| Crystal | Symmetry | Case | Functional | Remark | Result |
|---|---|---|---|---|---|
| orthorhombic IrCrO₄ | Cmmm | - | r2SCAN+U | - | resistivity times mean free path along worst axis 27.1 ×10⁻¹⁶ Ω m²; spin polarisation of current -3 % |
| orthorhombic CuAg₂Co | Pmm2 | Zn replacing Cu, 1 in 8 | r2SCAN meta-GGA | doubtful: the cells may be in different spin or electronic states, so their differences needn't come from the stated change | lattice constant a 2.744 Å; lattice constant b 4.511 Å; lattice constant c 4.769 Å; mean distance from the doped site to its 12 nearest neighbours 2.778 Å; change in volume per atom 1.345 % |
| Tl3SbS3 | R3m | - | r2SCAN+rVV10 | - | mean phonon frequency (Tl) 45 cm-1; mean phonon frequency (Sb) 122 cm-1; mean phonon frequency (S) 186 cm-1 |
| (112̄1) hexagonal SnRhTm surface | P6̄2m | Rh-terminated, with Sn beneath | r2SCAN meta-GGA | - | work function 4.28 eV |
| CsPrW2O8 | C2/c | - | r2SCAN meta-GGA | - | formation energy -2.73 eV/atom |
| tetragonal TcLiRb₂O₄ | I4̄ | - | DFT (PBEsol) | - | lowest optical phonon at the zone centre (negative if imaginary) 75.31 cm⁻¹ |
| rhombohedral Ba₃As₂O₈ | R3̄m | F replacing O, site 6c at 0 0 0.33, in the growth that favours it most | r2SCAN with HSE06 band edges | - | formation energy with Fermi level at valence band top (charge +1) -2.11 eV; formation energy with Fermi level at valence band top (charge 0) 1.91 eV; formation energy with Fermi level at valence band top (charge -1) 5.09 eV |
| R-3m PdCoO2(01-15) on Cmcm LaRh(010) | - | - | r2SCAN+rVV10 | - | work of separation 2.91 J/m²; shortest distance across 1.96 Å; contact potential 1.50 eV |
| hexagonal ZnCuPtMg₃Y₃ | P6̄ | - | r2SCAN meta-GGA | - | field gradient Vzz (Cu) 1.09 ×10²¹ V/m²; field gradient's asymmetry (Cu) 0.00; quadrupole coupling size (Cu) 5.82 MHz; highest NQR line (Cu) 2.91 MHz; field gradient Vzz (Zn) 2.28 ×10²¹ V/m²; field gradient's asymmetry (Zn) 0.00 |
| trigonal CrCaKF₆ | P3̄1c | - | r2SCAN+U | - | energy above hull 37 meV/atom; density 2.73 g/cm³ |
| hexagonal Bi₅MgLa₃ | P6₃/mcm | - | r2SCAN+rVV10 | - | rms displacement along one axis at 298 K (La) 0.111 Å; rms displacement along one axis at 298 K (Mg) 0.132 Å; rms displacement along one axis at 298 K (Bi) 0.112 Å |
| MnCrTi3(PO4)6 | P1 | - | r2SCAN+U | - | quadrupole coupling size (Cr) 24.7 MHz; highest NQR line (Cr) 13.4 MHz |
| (201̄) monoclinic Ga₂Se₅ surface | C2/m | - | r2SCAN+rVV10 | - | surface ionization energy 5.52 eV |
| orthorhombic Ti₂PbCaO₆ | Amm2 | - | r2SCAN meta-GGA | - | calculated least direct gap with spin-orbit coupling 2.73 eV |
| tetragonal BiHgSb | I4mm | - | r2SCAN+rVV10 | - | electrons per atom (filled shells, Sb 5s) 1.8; band centre from the Fermi level (filled shells, Sb 5s) -9.05 eV; electrons per atom (filled shells, Sb 5p) 3.3; band centre from the Fermi level (filled shells, Sb 5p) -2.88 eV |
| monoclinic Zr₂Sc₃YN₆ | C2/m | - | r2SCAN meta-GGA | - | calculated band gap 0.00 eV |